Calculated properties

We ran DFT-r2SCAN on orthorhombic CoGe₃La in Cmmm and found that its field gradient Vzz (La) is -2.98 ×10²¹ V/m², its field gradient's asymmetry (La) is 0.81, its quadrupole coupling size (La) is 14.8 MHz, its highest NQR line (La) is 2.96 MHz, its field gradient Vzz (Co) is -3.72 ×10²¹ V/m² and its field gradient's asymmetry (Co) is 0.19.